- InSiS3 (P-31m): r²SCAN with the gap of HSE06, with independent particles largest principal refractive index at 1310 nm 2.63